Computed values

## CdIn4Sb4S (R3m), 121Sb Mössbauer spectrum
r²SCAN+rVV10 results
site-averaged isomer shift δ_IS (rel. to InSb): 0.55 mm/s

## Ba₂Cu₄BiSb₃ (P-4m2, tetragonal), 121Sb Mössbauer spectrum
r2SCAN results
site-averaged isomer shift δ_IS (rel. to InSb): 0.61 mm/s